Simulation summary

PBE+U predicts that Sb₂Fe₄O₉ (No. 9) has a cell volume (60 atoms) of 708.6 Å³.
DFT-PBEsol gives TaW2Mo3C6 (P3m1) a cell volume (Z = 1) of 124.9 Å³ and a volume per atom of 10.41 Å³.
HISS gives Cd₃MnSe₄ (No. 111) a cell volume of 222.8 Å³, a number of formula units Z of 1 and a volume per atom of 27.85 Å³.
DFT-r2SCAN predicts that FePtCu (Imm2) has a cell volume of 78.90 Å³, a number of formula units Z of 2 and a volume per atom of 13.15 Å³.
DFT-r2SCAN gives Al5GaAs5Se (P1) a cell volume (Z = 1) of 222.4 Å³.
DFT-r2SCAN gives AgLaS₂O₈ (No. 164) a cell volume (Z = 1) of 179.0 Å³ and a volume per atom of 14.92 Å³.
DFT-PBEsol gives Ruddlesden-Popper ZrBa₂O₄ (No. 139) a cell volume (14 atoms) of 233.4 Å³ and a volume per atom of 16.67 Å³.
PET-OMAD-S (machine-learned potential) predicts that Ga₂CuPSe₂ (No. 119) has a cell volume of 251.7 Å³, a number of formula units Z of 2 and a volume per atom of 20.98 Å³.